First-principles data

Calculations on HfZr2N2H (space group P-3m1) with r²SCAN+rVV10 (remark: the magnetic order is undecided) yield a net moment of 0.04 μB/atom. With r2SCAN, we obtain for Sr₂FePt₄Ge₃ (space group P4̄m2, no. 115) a net moment of 0.00 μB/atom. With HSE06, we obtain for CdCo₂AsP (space group I4mm, no. 107) a net moment of 0.32 μB/atom. Calculations on TiRhCoGa (space group I4̄m2, no. 119) with PBEsol yield a net moment of 0.00 μB/atom. Calculations on RbMnSb (space group P4/nmm, no. 129) with WC (remark: not the ground state) yield a net moment of 1.37 μB/atom. Calculations on Ba₄SnTeS₄ (space group P1, no. 1) with r²SCAN+rVV10 yield a net moment of 0.00 μB/atom. With r²SCAN+rVV10, we obtain for Bi₂ScO₄I (space group P4/mmm, no. 123) a net moment of 0.00 μB/atom. Calculations on V₄O₇F₅ (space group P1, no. 1) with r²SCAN+U yield a net moment of 0.00 μB/atom. Calculations on ZnSbCl₇ (space group C2, no. 5) with r²SCAN+rVV10 yield a net moment of 0.00 μB/atom. Calculations on Ta₂VRu (space group Fm3̄m, no. 225) with r2SCAN yield a net moment of 0.21 μB/atom. Calculations on NbIr3Zn2 (space group P-3m1) with r2SCAN yield a net moment of 0.00 μB/atom. With r²SCAN+U, we obtain for Fe₃₈O₃₉ (space group P1̄, no. 2) a net moment of 0.00 μB/atom. With r2SCAN, we obtain for MnBe₃ (space group Pm3̄m, no. 221) a net moment of 0.00 μB/atom. With TASK, we obtain for Fe₃Al₂Si (space group P3̄m1, no. 164) (ε_biax = -1% in the (0001) plane) a net moment of 0.19 μB/atom. Calculations on ZrWAl₆ (space group P4/mmm, no. 123) with r2SCAN yield a net moment of 0.00 μB/atom. Calculations on Hg9Al2Ge4F24 (space group P-3) with r²SCAN+rVV10 yield a net moment of 0.00 μB/atom. Calculations on Hf₂Mn₄Al₃ (space group P3̄m1, no. 164) (FM spin arrangement) with r2SCAN yield a net moment of 0.33 μB/atom. Calculations on a (110) film of Co2PtNi2 (about 7 Å thick (on the ordered crystal's own axes), with Al for the outermost Pt) with PBEsol yield a net moment of 0.90 μB/atom. Calculations on Sc4NiIn3 (space group P4/mmm) (spins alternating (100) planes) with r2SCAN yield a net moment of 0.00 μB/atom. With r2SCAN, we obtain for Co4NiPt5 (space group P4/mmm) a net moment of 1.11 μB/atom. With r2SCAN, we obtain for Zr5FeZn4 (space group P4/mmm) a net moment of 0.05 μB/atom. With N12, we obtain for FePt₅ (space group Cmmm, no. 65) (FM spin arrangement) a net moment of 0.79 μB/atom. With LDA, we obtain for FeIrNi (space group I4mm, no. 107) a net moment of 0.87 μB/atom. Calculations on FeAuBi₄ (space group P2/m, no. 10) with BEEF-vdW yield a net moment of 0.30 μB/atom.